Compound  Space group  Method  Remark  Total magnetization [μB per formula unit]
CeIrAl4Ge2  P4/mmm  mBEEF  another spin order may be lower  1.26
Pt$_{3}$Sn$_{5}$  I4/m  DFT (r2SCAN)  -  0.00
Mn$_{3}$FeNi$_{2}$Al$_{6}$  Cmmm  DFT (LDA)  another spin order may be lower  5.63
NbMn$_{2}$ Laves phase  -  r2SCAN+D3  in its own antiferromagnetic order  0.00
Li$_{2}$ZnGe  F-43m  DFT (r2SCAN)  -  0.00
Hf$_{4}$Tl$_{3}$C$_{2}$  P-6m2  DFT (r2SCAN)  -  0.00
KMnCl$_{3}$  Imma  r2SCAN+U  -  0.00
Mo$_{3}$FeS$_{4}$  P-1  DFT (r2SCAN)  other calculations of this phase find no net moment  4.00
IrSiSe$_{3}$  P-31m  r2SCAN+rVV10  -  0.00
Ag$_{2}$CdSiTe$_{4}$  I-4  r2SCAN+rVV10  -  0.00
CrTa$_{16}$Mo$_{7}$O$_{48}$  Cm  r2SCAN+U  -  0.00
MnNiF$_{4}$  P-4m2  PBE+U  -  0.00
Sb2SiTe4  R-3m  rev-vdW-DF2  -  0.00
BaU$_{2}$O$_{7}$  I4/mmm  DFT (r2SCAN)  -  0.00
HgCdAs$_{4}$  F222  r2SCANh  -  0.00
BaCu$_{2}$Cd(CN)$_{6}$  C2/m  DFT (r2SCAN)  -  0.00